First-principles data

According to r2SCAN, CrCoPd$_{2}$ (P4/mmm, tetragonal) (remark: doubtful) has a cell volume V of 56.18 Å³ and a number of atoms in the cell of 4.

According to PBEsol, CeThPoO$_{6}$ (Imm2, orthorhombic) has a unit cell volume of 245.2 Å³ and a number of formula units Z of 2.

At the rMS-RPBEl level, Pd$_{2}$In$_{3}$ (P6$_{3}$/mmc, hexagonal) shows a volume of the unit cell (Z = 2) of 214.1 Å³.

According to PBEsol, SrCa$_{3}$Ti$_{4}$O$_{12}$ (Amm2, orthorhombic) has a unit-cell volume of 452.1 Å³ and a number of formula units Z of 2.